DFT results

| Crystal | Space group | System | Functional | Remark | Result |
|---|---|---|---|---|---|
| SrZn2Sb2 | P-3m1 | Zn-on-Sb antisite defect (ZnSb) | HSE | - | (+/0) CTL above the VBM 0.17 eV; (+/0) CTL below the CBM 0.21 eV; (0/-) CTL above the VBM 0.27 eV; (0/-) CTL below the CBM 0.10 eV |
| HfSiO4 | I41/amd | Si vacancy | HSE | v_Si(+2) can rearrange into a lower defect; the host may rearrange around v_Si(+2); v_Si(0) can rearrange into a lower defect; v_Si can rearrange into a lower defect | (2+/0) CTL above the VBM 0.30 eV; (2+/0) CTL below the CBM 6.94 eV |
| Zn2GeSiN4 | P21 | substitutional C impurity at the N site (CN), Wyck. 2a, frac. coords. 0.44 0.87 0.39 | r²SCAN with HSE06 band edges | - | (3+/+) CTL above the VBM 0.07 eV; (3+/+) CTL below the CBM 4.09 eV; (+/0) CTL above the VBM 0.44 eV; (+/0) CTL below the CBM 3.71 eV; (0/-) CTL above the VBM 1.80 eV; (0/-) CTL below the CBM 2.36 eV |
| Sn3O4 | P42/mbc | substitutional Cl impurity at the O site (ClO), Wyckoff site 8g, x = 0.33, y = 0.83, z = 0.25 | HSE | further charges may be stable | (+/-) CTL above the VBM 1.77 eV; (+/-) CTL below the CBM 0.58 eV |
| PrErH2Cl4 | P-6m2 | vacant H site (VH), Wyckoff 1f, x = 2/3, y = 1/3, z = 0.5 | HSE | further charges may be stable; 4f levels left out | (+/0) CTL above the VBM 3.51 eV; (+/0) CTL below the CBM 1.48 eV; (0/-) CTL above the VBM 4.94 eV; (0/-) CTL below the CBM 0.06 eV |
| BaMg(CO3)2 | R-3c | H in an interstitial position (H_i) | DD-RSH-CAM | further charges may be stable | (+/-) CTL above the VBM 5.16 eV; (+/-) CTL below the CBM 3.91 eV |
| Y2O2Te | I4/mmm | native Y interstitial (Y_i) | r²SCAN with HSE06 band edges | further charges may be stable | (3+/2+) CTL above the VBM 0.76 eV; (3+/2+) CTL below the CBM 0.90 eV; (2+/+) CTL above the VBM 1.45 eV |
| Sr3B6O11F2 | P21 | vacant F site (VF), Wyck. 2a, frac. coords. 0.34 0.44 0.9 | DD-RSH-CAM | further charges may be stable | (+/0) CTL above the VBM 6.84 eV; (+/0) CTL below the CBM 2.98 eV; (0/-) CTL above the VBM 8.20 eV; (0/-) CTL below the CBM 1.62 eV |
| a-O-Ta (28.6 at.% Ta, balance O) | - | N in an interstitial position (N_i), arithmetic mean over sites | HSE | this method failed its lab check; a learned potential made the glass | (+/0) CTL above the VBM 2.46 eV; (+/0) CTL below the CBM 2.42 eV; (0/-) CTL above the VBM 3.09 eV; (0/-) CTL below the CBM 1.79 eV; (2-/3-) CTL above the VBM 2.43 eV; (2-/3-) CTL below the CBM 2.46 eV |
| YAg2GaS4 | P1 | vacant S site (VS), Wyck. 1a, frac. coords. 0.35 0.31 0.65 | r²SCAN with HSE06 band edges | further charges may be stable | (2+/0) CTL above the VBM 1.04 eV; (2+/0) CTL below the CBM 0.72 eV |
| AgMg2InTe4 | I-42m | Li on Mg's site | r²SCAN+rVV10 with HSE06 band edges | - | (0/-) CTL above the VBM 0.15 eV; (0/-) CTL below the CBM 1.91 eV |
| Tb2SiCl2 | P-3m1 | Si vacancy | r²SCAN+rVV10 with HSE06 band edges | further charges may be stable; 4f levels left out | (2+/+) CTL above the VBM 0.15 eV; (2+/+) CTL below the CBM 0.03 eV; (+/0) CTL above the VBM 0.18 eV; (+/0) CTL below the CBM 0.01 eV |
| β-Si3N4 | - | substitutional Hf impurity at the Si site complexed with a Si-on-N antisite defect (HfSi–SiN) | r²SCAN | some electrons of Hf_Si–Si_N(-3) may be the host's own | (2-/3-) CTL above the VBM 4.50 eV |
| CdAlAsSe | R3m | Mg on Al's site | r²SCAN+rVV10 with HSE06 band edges | - | (0/-) CTL above the VBM 0.07 eV; (0/-) CTL below the CBM 1.93 eV |
| AgCd2InSe4 | I-42m | Cd-on-Ag antisite defect (CdAg) | HSE | - | (+/0) CTL above the VBM 1.18 eV; (+/0) CTL below the CBM 0.01 eV |
| periclase (MgO) | - | substitutional F impurity at the O site complexed with a vacant O site (FO–VO) | PBE0 | - | (3+/2+) CTL above the VBM 2.54 eV; (2+/+) CTL above the VBM 3.67 eV |
| Sr4CaO5 | I4/m | substitutional La impurity at the Sr site (LaSr) | HSE | further charges may be stable | (+/0) CTL above the VBM 4.87 eV; (+/0) CTL below the CBM 0.02 eV |
| SrLa2S2F4 | I4/mmm | F-on-S antisite defect (FS) | HSE | further charges may be stable | (+/0) CTL above the VBM 2.70 eV; (+/0) CTL below the CBM 0.04 eV |
| zinc blende GaSb | - | native Ga interstitial (Ga_i) | r²SCAN+rVV10 with HSE06 band edges | - | (+/0) CTL above the VBM 0.87 eV; (+/0) CTL below the CBM 0.00 eV |
| YAM (Y4Al2O9) | - | substitutional Mg impurity at the Al site (MgAl), 4e site (0.35, 0.68, 0.89) | r²SCAN with HSE06 band edges | - | (0/-) CTL above the VBM 1.53 eV; (0/-) CTL below the CBM 4.51 eV |
| K3Ag3As2 | R-3m | substitutional Sr impurity at the Ag site (SrAg) | r²SCAN+rVV10 with HSE06 band edges | - | (+/0) CTL above the VBM 1.43 eV; (+/0) CTL below the CBM 0.21 eV |
| La6WO12 | R-3 | substitutional Cl impurity at the O site (ClO), 18f site at (0.04, 0.86, 0.89) | r²SCAN with HSE06 band edges | - | (+/0) CTL above the VBM 3.67 eV; (+/0) CTL below the CBM 0.90 eV |
| Cu2MgSnTe4 | I-4 | substitutional Sb impurity at the Sn site (SbSn) | r²SCAN+rVV10 with HSE06 band edges | - | (+/0) CTL above the VBM 0.32 eV; (+/0) CTL below the CBM 0.39 eV |
| rutile MgF2 | P42/mnm | Zn on Mg's site | r²SCAN with HSE06 band edges | - | (+/0) CTL above the VBM 2.15 eV; (+/0) CTL below the CBM 7.32 eV; (0/2-) CTL above the VBM 9.21 eV |
| wurtzite AlN | P63mc | substitutional Ga impurity at the Al site complexed with a vacant Al site (GaAl–VAl) | r²SCAN | Ga_Al–v_Al can rearrange into a lower defect | (+/0) CTL above the VBM 0.34 eV; (0/-) CTL above the VBM 1.51 eV; (-/2-) CTL above the VBM 1.93 eV; (2-/3-) CTL above the VBM 2.40 eV |
| α-SnO | - | substitutional Y impurity at the Sn site complexed with H in an interstitial position (Y_Sn–H_i) | r²SCAN | at or just beyond a band edge in HSE06 | (2+/0) CTL above the VBM -0.36 eV |
| In6WO12 | R-3 | W vacancy | HSE | - | (4+/3+) CTL above the VBM 1.41 eV; (4+/3+) CTL below the CBM 2.35 eV; (3+/+) CTL above the VBM 1.77 eV; (3+/+) CTL below the CBM 1.99 eV; (-/2-) CTL above the VBM 2.31 eV; (-/2-) CTL below the CBM 1.45 eV |
| Sr3Al2P4 | C2/c | substitutional Co impurity at the Al site (CoAl) | HSE | - | (0/-) CTL above the VBM 0.27 eV; (0/-) CTL below the CBM 1.70 eV; (-/2-) CTL above the VBM 1.76 eV; (-/2-) CTL below the CBM 0.21 eV |
| InGaZnO4 | P2/m | W on In's site next to interstitial H, an ordered alloy | PBE0 | at or just beyond a band edge in HSE06 | (2+/+) CTL above the VBM 3.50 eV; (2+/+) CTL below the CBM 0.19 eV |
| Na3OCl | Pm-3m | substitutional Se impurity at the Cl site (SeCl) | r²SCAN with HSE06 band edges | further charges may be stable | (0/-) CTL above the VBM 1.39 eV; (0/-) CTL below the CBM 2.20 eV |
| CaCN2 | R-3m | substitutional O impurity at the N site (ON) | HSE | further charges may be stable | (+/-) CTL above the VBM 3.16 eV; (+/-) CTL below the CBM 1.66 eV |
| HfZrO4 | Pc | Y on Zr's site next to Y on Zr's site, an ordered alloy | r²SCAN | the host may rearrange around Y_Zr–Y_Zr(+1) | (+/0) CTL above the VBM 0.01 eV |